DFT results

Co3Dy4Ge12 (Pmm2, No. 25)
functional: DFT-PBE
volume of the conventional unit cell (Z = 1): 358.0 Å³
volume per atom: 18.84 Å³

Ag2SrS2 (P-3m1, No. 164)
functional: DFT (LDA)
volume of the unit cell: 102.8 Å³
number of formula units Z: 1

NbHfPbSrO6 (P4/nmm, No. 129)
functional: MACE-MPA-0 (machine-learned potential)
unit cell volume (Z = 2): 280.9 Å³

SnCuPdHf (F-43m, No. 216)
functional: HSE12s
cell volume V (16 atoms): 273.2 Å³
volume per atom: 17.07 Å³

Ag2ScCaGe2 (P-3m1, No. 164)
functional: DFT-PBEsol
unit cell volume (6 atoms): 119.7 Å³

rock-salt ZrN (Fm-3m)
functional: PET-OMAD-S (machine-learned potential)
unit cell volume (8 atoms): 94.22 Å³

Ni13Fe3 (P-6m2, No. 187)
functional: DFT-r2SCAN
unit cell volume (16 atoms): 172.2 Å³
volume per atom: 10.76 Å³

Zr3PbO8 (P-43m)
functional: PET-OMat-S+D3(BJ) (machine-learned potential)
cell volume (12 atoms): 139.1 Å³